Simulation summary

With r²SCAN, we obtain for the neutral N interstitial in tetragonal RhPtNiAl₃ (P4mm) (24-atom simulation cell) a maximum displacement of a host atom from its unrelaxed position of 0.360 Å. Calculations on a neutral La interstitial in LaAg3Zn2 (P6/mmm) (36-atom cell) with r²SCAN yield a maximum displacement of a host atom from its unrelaxed position of 2.422 Å. With r²SCAN, we obtain for a neutral Pd interstitial in Pd2Te3 (R-3m) (35-atom cell) a maximum displacement of a host atom from its unrelaxed position of 0.232 Å.